Computed values

SevenNet-l3i5 (machine-learned potential) predicts that cubic MnGa12 (space group Im-3, #204) has a cell volume of 460.0 Å³ and a number of atoms in the cell of 26. MS1 predicts that rhombohedral ScAsO3 (space group R3m, #160) has a conventional cell volume (hexagonal axes, 15 atoms) of 223.9 Å³ and a volume per atom of 14.93 Å³. r2SCAN gives hexagonal TaNb4P5 (space group P-6m2, #187) a cell volume of 159.5 Å³ and a number of atoms in the cell of 10. MACE-MPA-0 (machine-learned potential) predicts that monoclinic Au2CdGeSe3Te (space group Cm, #8) has a unit cell volume (Z = 2) of 454.0 Å³. rSCAN gives rock-salt lithium chloride a unit cell volume (Z = 4) of 133.5 Å³. LDA gives tetragonal In3GaTe4 (space group I422, #97) a unit cell volume of 458.8 Å³ and a number of formula units Z of 2. r2SCAN gives KAgBr2 (space group P-3m1) a cell volume V of 117.3 Å³ and a number of formula units Z of 1. PBEsol+D3(BJ) predicts that rhombohedral Ba3Mg3SbAs2H3 (space group R3, #146) (remark: doubtful: it relaxed to a cell whose proportions differ from the given one's by over 8%) has a unit cell volume (hexagonal axes, 36 atoms) of 761.3 Å³ and a volume per atom of 21.15 Å³. vdW-DF2 gives orthorhombic TaMo2N3 (space group Amm2, #38) a volume of the unit cell of 134.1 Å³ and a number of atoms in the cell of 12. r²SCAN+D4 gives tetragonal PaON (space group P4/nmm, #129) a cell volume V of 78.66 Å³ and a number of formula units Z of 2. r²SCAN+rVV10 gives monoclinic MgAuInSe2 (space group P2_1/m, #11) a cell volume (80 atoms) of 1867 Å³. r2SCAN predicts that tetragonal TmCo2Si2 (space group I4/mmm, #139) has a unit cell volume (10 atoms) of 140.5 Å³.